Laboratory data

[experimental] LaFeAsO (ZrCuSiAs type, P4/nmm, Z = 2): unit-cell volume = 142 Å³